First-principles data

wolframite-type InO4Ta by TASK => calculated E_g,dir^TASK − E_g,fund^TASK 0.19 eV